## alpha-silicon nitride, Re atom occupying a Si lattice site, 6c site (0.08, 0.51, 0)
r²SCAN with HSE06 band edges results
number of unpaired spins in charge state +2: 1
number of unpaired spins in charge state +1: 2
number of unpaired spins in charge state 0: 1
number of unpaired spins in charge state -1: 0.00
number of unpaired spins in charge state -3: 0.00